Computed values

| Formula | Space group | Case | Theory | Remark | Result |
|---|---|---|---|---|---|
| Mg2STe | I-42d | at 3 GPa | PBEsol | - | atomic volume 25.9 Å³ per atom |
| Ba₂InAlO₅ | P6₃/mmc, No. 194 | - | r²SCAN | - | electron density-of-states effective mass 0.48 m0; 300 K effective density of conduction-band states NC 8.2e+18 cm⁻³; energy separation to the next conduction band 0.19 eV; hole mass 3.6 m0; density of states effective mass of holes 7.5 m0; effective DOS Nv (T = 300 K) 5.2e+20 cm⁻³ |
| Ca₂Cu₂ZrS₅ | C2/m, No. 12 | - | r²SCAN | - | elastic constant C44 28.6 GPa; elastic constant C55 25.1 GPa; elastic constant C66 43.4 GPa; elastic constant C15 -0.8 GPa; elastic constant C25 0.1 GPa; elastic constant C35 -14.6 GPa |
| cubic Cu(110) on a cubic ScNiSb(110) substrate | - | - | r²SCAN+rVV10 | this method failed a lab check: work of separation | interface separation energy 2.67 J/m² |
| Zr₂SnPtSe₈ | P3m1, No. 156 | (0001) biaxial strain, ε = +3% | rVV10 | - | lowest q = 0 optical phonon frequency ν_opt (minus sign if imaginary) 16.66 1/cm |
| LaScTiIr₂ | I4̄m2, No. 119 | - | r²SCAN | - | spectral reflectance R(λ) at 450 nm 46 %; spectral reflectance R(λ) at 550 nm 50 %; spectral reflectance R(λ) at 633 nm 48 %; spectral reflectance R(λ) at 650 nm 50 % |
| YSc₂N₃ | P3̄m1, No. 164 | - | r²SCAN | - | energy separation between the two highest valence bands 0.01 eV |
| KEuSiS4 | P21/m | - | r²SCAN | - | average Bader volume of K 21.9 Å3; average Bader volume of Eu 18.3 Å3; average Bader volume of Si 5.4 Å3; average Bader volume of S 32.7 Å3 |
| cubic Au(110) on an orthorhombic Sr₃GeO(100) substrate | - | - | r²SCAN+rVV10 | - | shortest distance across the interface 2.52 angstrom; interface dipole 3.06 eV |
| La₃Bi₂Te | Immm, No. 71 | - | r²SCAN+rVV10 | - | zz component of the Bi electric-field-gradient tensor in its principal axis system 2.24 ×10²¹ V/m²; EFG asymmetry parameter η at the Bi site 0.93; magnitude of e²qQ/h at the Bi site 22.8 MHz; highest Bi NQR frequency 3.53 MHz; zz component of the Te electric-field-gradient tensor in its principal axis system 1.63 ×10²¹ V/m²; EFG asymmetry parameter η at the Te site 0.32 |
| Hf₂Mn₇ | C2, No. 5 | - | r²SCAN | - | DOS at EF with SOC 0.79 per eV per atom; E_coh (SOC) 3.91 eV atom⁻¹ |
| BaMg₅Sb₄ | P3̄m1, No. 164 | - | HSE06+SOC | - | intrinsic electrical conductivity in the a direction divided by the relaxation time at 600 K 0.010 ×10¹⁸ per Ω m s; intrinsic electrical conductivity in the a direction divided by the relaxation time at 900 K 0.17 ×10¹⁸ per Ω m s; intrinsic electrical conductivity in the c direction divided by the relaxation time at 600 K 0.011 ×10¹⁸ per Ω m s; intrinsic electrical conductivity in the c direction divided by the relaxation time at 900 K 0.13 ×10¹⁸ per Ω m s |